First-principles data

compound & symmetry & system & functional & remark & E$_{surf}$ [J m-2] \\
\hline
As2Se2S & C2/m & (001) surface & r²SCAN+rVV10 & - & 0.3 \\
ordered Mg$_{0.2}$Zn$_{0.8}$Se & P3m1, No. 156 & (11-21)-oriented surface & r²SCAN & - & 0.5 \\
bytízite (Cu$_3$SbSe$_3$) & - & (100)-oriented surface & r²SCAN+rVV10 & - & 0.4 \\
AcNi$_2$As$_2$ & Pnma, No. 62 & (100)-oriented surface, no spin & GGA-PBEsol & - & 1.2 \\
Cu$_4$TiTe$_4$ & P-43m, No. 215 & (100)-oriented surface & r²SCAN+rVV10 & - & 0.5 \\
ordered Hf$_{0.75}$Zr$_{0.25}$ & P6$_3$/mmc, No. 194 & (10-11)-oriented surface & r²SCAN & - & 2.0 \\
Ge$_2$Te$_3$ & P-31m, No. 162 & (0001)-oriented surface & r²SCAN+D4 & - & 0.1 \\
(C$_3$AsN$_3$F$_8$)$_3$(C$_3$AsN$_3$IF$_7$) & P1, No. 1 & (012)-oriented surface & r²SCAN+rVV10 & - & 0.1 \\
Zr$_2$CO & R-3m, No. 166 & (10-11)-oriented surface, outermost layer a half-occupied layer of O, subsurface Zr & r²SCAN & - & 2.0 \\
cubic Rb$_2$TiF$_6$ & - & (110)-oriented surface, outermost layer 2 F, subsurface Rb$_2$TiF$_2$ & r²SCAN & - & 0.2 \\
Ti3O & P312 & (0001) surface, ending in half a plane of O over 3 Ti & r²SCAN & - & 2.0 \\
MgAg$_2$Cu & I-4m2, No. 119 & (100)-oriented surface, 7.9 Å film & DFT-LDA & doubtful: it includes the strain energy of another functional's geometry & 1.3 \\
Pd2NiIn & Fm-3m & (331) surface, no spin & GGA-PBEsol & - & 1.6 \\
Bi3InSn2Se8 & C2/m & (100) surface, ending in Sn over 2 Se & r²SCAN+rVV10 & - & 0.4 \\
Tl$_2$HgBr$_4$ & C2/m, No. 12 & (001)-oriented surface, 14.8 Å film & PET-MAD-S 1.6 (machine-learned potential) & - & 0.1 \\
BaNiP & P6$_3$/mmc, No. 194 & (10-12)-oriented surface, no spin & r²SCAN & - & 0.7 \\
ilmenite-type MgSnO$_3$ & R-3, No. 148 & (10-14)-oriented surface, outermost layer a half-occupied layer of O, subsurface 2 O and MgSn & r²SCAN & - & 1.3 \\
Co$_2$Ge$_3$O$_8$ & C2/m, No. 12 & (100)-oriented surface, 14.3 Å film & rigid-ion Morse (force field) & - & 0.9 \\
AgCuAl$_2$Te$_4$ & I-4, No. 82 & (110)-oriented surface & r²SCAN & - & 0.6 \\
TaVB$_3$ & Cmcm, No. 63 & (001)-oriented surface, 9.1 Å film & optB88-vdW & doubtful: it includes the strain energy of another functional's geometry & 3.3 \\
Ta$_2$V$_3$S$_8$ & C2/m, No. 12 & (31-2)-oriented surface & r²SCAN & - & 0.7 \\
CaPt$_6$B$_2$ & P6/mmm, No. 191 & (10-11)-oriented surface, 14.4 Å film & GGA-PBEsol & - & 1.8 \\
CaMnBeAs2 & P3m1 & (11-20) surface & r²SCAN & - & 0.8 \\
ZnSnBi$_2$ & I-42d, No. 122 & (101)-oriented surface & r²SCAN+rVV10 & - & 0.6 \\
Hf4Ru3Ir & I4/mmm & (100) surface, 11.4 Å film & HISS & doubtful: it includes the strain energy of another functional's geometry & 2.3 \\
Sr$_2$InSb$_2$F & P4$_2$/mcm, No. 132 & (201)-oriented surface & r²SCAN+rVV10 & - & 0.6 \\
ScZr$_2$N$_3$ & I4/mmm, No. 139 & (001)-oriented surface & r²SCAN & - & 1.5 \\
Ti$_3$P & I-4, No. 82 & (310)-oriented surface & r²SCAN & - & 2.2 \\
Ta$_{10}$C$_9$ & C2/m, No. 12 & (023)-oriented surface & r²SCAN & - & 3.0 \\
Ta$_2$RuN$_3$ & P-62m, No. 189 & (10-10)-oriented surface, 8.9 Å film & r²SCAN & - & 3.2 \\
MgZnTeSe & R3m, No. 160 & (10-14)-oriented surface & r²SCAN & - & 0.6 \\
LuCo$_2$Zn$_4$ & I4/mmm, No. 139 & (100)-oriented surface & r²SCAN & - & 1.7 \\